Calculated properties

PbU3O8 (P-1) was studied in r2SCAN+U, where its hole effective density of states (Nv) at room temperature equals 2e+20 cm⁻³, its ΔE to next VB (same spin) equals 0.18 eV and its splitting between the highest spin-up and highest spin-down valence states equals 1.47 eV.

Within r2SCAN+U, Fr2KMoF6 (Fm-3m) is found to have a hole effective density of states (Nv) at room temperature of 4.1e+21 cm⁻³ and a ΔE to next VB (same spin) of 0.00 eV.

Within r2SCAN+U, Fr2UCl6 (P-3m1) is found to have a hole effective density of states (Nv) at room temperature of 3.8e+20 cm⁻³, a ΔE to next VB (same spin) of 0.06 eV and a splitting between the highest spin-up and highest spin-down valence states of 1.56 eV.

SrNi2F6 (P-31m) was studied in r2SCAN+U, where its hole effective density of states (Nv) at room temperature equals 1.2e+21 cm⁻³, its ΔE to next VB (same spin) equals 0.00 eV and its splitting between the highest spin-up and highest spin-down valence states equals 0.06 eV.

Within r2SCAN+rVV10, Rb3Ac2UTe6 (C2/m) is found to have a hole effective density of states (Nv) at room temperature of 1.1e+21 cm⁻³, a ΔE to next VB (same spin) of 0.00 eV and a splitting between the highest spin-up and highest spin-down valence states of 1.44 eV.

Within r2SCAN+rVV10, K2PuTiTe4 (P2/m) is found to have a hole effective density of states (Nv) at room temperature of 4.3e+18 cm⁻³, a ΔE to next VB (same spin) of 0.38 eV and a splitting between the highest spin-up and highest spin-down valence states of 0.66 eV.

Within r²SCAN, Gd3NbO7 (Cmcm) is found to have a hole effective density of states (Nv) at room temperature of 3.9e+19 cm⁻³, a ΔE to next VB (same spin) of 0.07 eV and a splitting between the highest spin-up and highest spin-down valence states of 0.35 eV.

Within r²SCAN, NaPuSiS4 (P-1) is found to have a hole effective density of states (Nv) at room temperature of 8.3e+20 cm⁻³, a ΔE to next VB (same spin) of 0.00 eV and a splitting between the highest spin-up and highest spin-down valence states of 1.13 eV.

Within r²SCAN, Ba2InIrO6 (C2/m) is found to have a hole effective density of states (Nv) at room temperature of 2e+20 cm⁻³, a ΔE to next VB (same spin) of 0.00 eV and a splitting between the highest spin-up and highest spin-down valence states of 0.33 eV.

Within r2SCAN+rVV10, EuHI (P4/nmm) is found to have a hole effective density of states (Nv) at room temperature of 3.8e+21 cm⁻³, a ΔE to next VB (same spin) of 0.00 eV and a splitting between the highest spin-up and highest spin-down valence states of 2.30 eV.

NaLiMn2Br6 (R3) was studied in r2SCAN+U+rVV10, where its hole effective density of states (Nv) at room temperature equals 4.7e+20 cm⁻³, its ΔE to next VB (same spin) equals 0.00 eV and its splitting between the highest spin-up and highest spin-down valence states equals 0.03 eV.

Within r2SCAN+rVV10, Yb2(C3H2O6)3·6H2O (R32) is found to have a hole effective density of states (Nv) at room temperature of 1.1e+20 cm⁻³, a ΔE to next VB (same spin) of 0.02 eV and a splitting between the highest spin-up and highest spin-down valence states of 0.02 eV.

Within r²SCAN, LiInCr4S8 (F-43m) is found to have a hole effective density of states (Nv) at room temperature of 9.2e+20 cm⁻³, a ΔE to next VB (same spin) of 0.00 eV and a splitting between the highest spin-up and highest spin-down valence states of 0.28 eV.

AgPuCl6 (R-3) was studied in r2SCAN+rVV10, where its hole effective density of states (Nv) at room temperature equals 2e+20 cm⁻³, its ΔE to next VB (same spin) equals 0.06 eV and its splitting between the highest spin-up and highest spin-down valence states equals 0.12 eV.

Within r2SCAN+U, AgCr2O6 (P-1) is found to have a hole effective density of states (Nv) at room temperature of 1.7e+20 cm⁻³, a ΔE to next VB (same spin) of 0.06 eV and a splitting between the highest spin-up and highest spin-down valence states of 0.85 eV.

InCr(BO3)2 (R-3) was studied in r2SCAN+U, where its hole effective density of states (Nv) at room temperature equals 4.9e+20 cm⁻³, its ΔE to next VB (same spin) equals 0.17 eV and its splitting between the highest spin-up and highest spin-down valence states equals 0.81 eV.